compound  symmetry  functional  result
InTe₂  Cmcm, no. 63  HSE06+D3(BJ)  cell volume V 343.1 Å³; number of atoms in the cell 12
W4CoCu  R-3m  PET-OMat-S (machine-learned potential)  cell volume V (hexagonal axes) 290.6 Å³; number of formula units Z 3
SiTe  Cmc2₁, no. 36  r²SCAN+rVV10  cell volume V 229.9 Å³; number of formula units Z 4
SnGe₃O₈  C2, no. 5  PBEsol  cell volume V 364.9 Å³; number of atoms in the cell 24
Na₄SrSeI₄  I4/mmm, no. 139  r²SCAN  cell volume V 657.0 Å³; number of formula units Z 2
MnPtGe  P4₂/mmc, no. 131  PBEsol  cell volume V (6 atoms) 103.3 Å³
KY(TeO₃)₂  Pnma, no. 62  LDA  cell volume V (Z = 4) 632.4 Å³
GeSi₃O₈  P4̄m2, no. 115  r²SCAN  cell volume V 213.3 Å³; number of atoms in the cell 12; volume per atom 17.77 Å³
Pd₂Pt₂Se  Cmcm, no. 63  r²SCAN  cell volume V (Z = 4) 354.6 Å³; volume per atom 17.73 Å³
CsCd₄As₃  P4/mmm, no. 123  r²SCAN  cell volume V 224.6 Å³; number of formula units Z 1; volume per atom 28.08 Å³
Pb₂HfSnO₆  P4/mmm, no. 123  PBEsol  cell volume V 136.3 Å³; number of formula units Z 1
antipovite (Cu₅O₂(PO₄)₂)  -  r²SCAN+U  cell volume V 188.2 Å³; number of formula units Z 1
Zr₆PdSi₂  P6̄2m, no. 189  PET-MAD-S 1.6 (machine-learned potential)  cell volume V (Z = 1) 180.5 Å³
V2Rh3Pt  Cmmm  optPBE-vdW  cell volume V (12 atoms) 169.1 Å³
ZnTeO₄  F4̄3m, no. 216  PBEsol  cell volume V (Z = 4) 630.7 Å³
Ga₁₂Sn₃Sb₆Te₂S  Fmm2, no. 42  PBE0  cell volume V (Z = 4) 2744 Å³; volume per atom 28.58 Å³